Computed values

r2SCAN+D4 predicts that ordered Zn₀.₂₅Hg₀.₇₅Te (R3m) has a volume of 33 Å³/atom.

DFT-r2SCAN gives Ge3Si13 (P1) an E_above_hull of 5 meV atom⁻¹, an E_coh of 4.52 eV atom⁻¹ and a mass per unit volume of 2.94 g/cc.

DFT-r2SCAN predicts that Ga₆Cu₆Sc (Immm) has an imaginary part of the dielectric constant due to interband transitions at 3 eV of 20 and an imaginary part of the dielectric constant due to interband transitions at 5 eV of 7.5.

DFT-HSE06 predicts that an O-for-N substitution (ON) (site 3 of 6) in Nb₄Ta₃CN₆ (I4mm) (3.33% O doping) has a density of states within about 0.4 eV of the Fermi energy of 0.303 states/eV per atom.

r2SCAN+rVV10 gives CuK₂GeBr₅ (Cmc2₁) an effective hole mass parallel to a of 1.1 mₑ and a m*h,∥c of 3.9 mₑ.

DFT-r2SCAN predicts that CuZrGe₂ (P4/nmm) has a Drude plasma frequency in the a direction of 5.1 eV and a ħω_p,c of 3.6 eV.

DFT-PBEsol predicts that InPt₂Ca₂ (C2/c) (under biaxial strain of +0.5% in the (100) plane) has a density of states within about 0.2 eV of the Fermi energy of 0.349 states/eV per atom, an elastic strain energy of 0.389 meV atom⁻¹ and an average in-plane stress (tensile positive) of 0.554 GPa.

r2SCAN+U predicts that MnSbO₆P (Pbcn) has a mean atoms-in-molecules (AIM) charge on Mn of 1.63 e, a mean atoms-in-molecules (AIM) charge on Sb of 3.14 e, a mean atoms-in-molecules (AIM) charge on P of 3.86 e and a mean atoms-in-molecules (AIM) charge on O of -1.44 e.

DFT-r2SCAN predicts that InIrYb (Pnma) has a volume of 21 Å³/atom.

DFT-r2SCAN predicts that Gd3Sc5O12 (Ia-3d) has a volume of 13 Å³/atom.

DFT-r2SCAN gives CaLaRh2N2 (P-4m2) a Fermi-level density of states of 0.34 per eV per atom.

DFT-HSE06 gives O on N's site in alpha-TiNI (Pmmn) a (+1/0) level relative to the valence band maximum of 0.55 eV and a (+1/0) level's depth below the conduction band minimum of 0.00 eV.